First-principles data

Compound & Space group & Method & Result \\
\hline
BiGaTi2S6 & P21/m & DFT-r2SCAN & states at Fermi level with spin-orbit coupling 0.15 per eV per atom \\
half-Heusler LuPdBi & - & DFT-r2SCAN & states at Fermi level with spin-orbit coupling 0.04 per eV per atom \\
orthorhombic Sr$_2$Rh$_3$Sn$_4$ & #69 & DFT-r2SCAN & states at Fermi level with spin-orbit coupling 0.45 per eV per atom \\
monoclinic La$_4$BiSb$_2$Te & #10 & r2SCAN+rVV10 & states at Fermi level with spin-orbit coupling 0.30 per eV per atom \\
tetragonal Ni$_2$RhSb & #119 & DFT-r2SCAN & states at Fermi level with spin-orbit coupling 0.69 per eV per atom \\
TaNbGaB & P-3m1 & DFT-r2SCAN & states at Fermi level with spin-orbit coupling 0.23 per eV per atom \\
monoclinic Ti$_4$Ta$_2$Au$_3$C$_3$ & #15 & DFT-r2SCAN & states at Fermi level with spin-orbit coupling 0.38 per eV per atom \\
monoclinic Rb$_3$Y$_2$PaS$_6$ & #12 & r2SCAN+rVV10 & states at Fermi level with spin-orbit coupling 0.54 per eV per atom \\
orthorhombic Sc$_2$PtGa$_3$ & #25 & DFT-r2SCAN & states at Fermi level with spin-orbit coupling 0.47 per eV per atom \\
trigonal TlMn$_3$S$_6$ & #164 & r2SCAN+rVV10 & states at Fermi level with spin-orbit coupling 0.29 per eV per atom \\
MgGaSn2 & P4/mmm & DFT-r2SCAN & states at Fermi level with spin-orbit coupling 0.39 per eV per atom \\
tetragonal NiRh$_4$Pt$_4$ & #139 & DFT-r2SCAN & states at Fermi level with spin-orbit coupling 1.16 per eV per atom; cohesive energy with spin-orbit coupling 5.16 eV/atom \\